Calculated properties

| crystal | space group | system | method | lowest zone-center optical phonon frequency (negative if imaginary) [cm-1] | average ε∞ | directionally averaged long-wavelength refractive index | birefringence Δn (ne − no) |
|---|---|---|---|---|---|---|---|
| BeCdZn2S4 | R3m | -1.5% (0001) biaxial strain | PBEsol | 40.67 | 6.073 | 2.464 | 0.085 |